ZrPd<sub>2</sub>Ga [P6<sub>3</sub>/mmc] by r2SCAN meta-GGA => volume of the unit cell (Z = 2) 136.6 Å³
PbFe<sub>7</sub>Sc<sub>15</sub>InS<sub>32</sub> [Cm] by r2SCAN meta-GGA => volume of the unit cell 2368 Å³, number of atoms in the cell 112
SrAg<sub>2</sub>Se<sub>2</sub> [P-3m1] by DFT (PBEsol) => volume of the unit cell (5 atoms) 118.5 Å³
YbLu2F8 [Cm] by HSE06 hybrid DFT => volume of the unit cell (Z = 2) 281.8 Å³